Computed values

When Li$_{9}$Si$_{2}$ [R-3m, #166] is calculated with DFT (PBE), the cell volume (hexagonal axes) is 502.6 Å³, the number of atoms in the cell is 33 and the volume per atom is 15.23 Å³.

We ran DFT (PBEsol) on GaBNSb [Cm, #8] and found that its volume of the unit cell is 119.5 Å³ and its number of formula units Z is 2.

We ran DFT (PBEsol) on Ti$_{3}$Co$_{2}$Ir$_{3}$ [P-62m, #189] and found that its unit-cell volume (Z = 1) is 107.6 Å³.

When Sc$_{2}$CO [Fd-3m, #227] is calculated with r2SCAN meta-GGA, the conventional cell volume is 768.6 Å³, the number of formula units Z is 16 and the volume per atom is 12.01 Å³.

We ran PET-OMAD-S+D3(BJ) (machine-learned potential) on BiSb$_{3}$S$_{6}$ [Cm, #8] and found that its unit-cell volume is 462.9 Å³ and its number of formula units Z is 2.

We ran r2SCAN meta-GGA on Tl$_{4}$Al$_{6}$SiS$_{13}$ [I-4c2, #120] and found that its volume of the conventional unit cell (96 atoms) is 2588 Å³.

We ran r2SCAN meta-GGA on Pd$_{5}$PtSn$_{8}$ [P2/m, #10] and found that its volume of the conventional unit cell (14 atoms) is 297.0 Å³.

We ran r²SCAN+rVV10 on C$_{12}$H$_{8}$CdN$_{4}$O$_{2}$ [P2$_{1}$/c, #14] and found that its unit cell volume is 581.0 Å³ and its number of formula units Z is 2.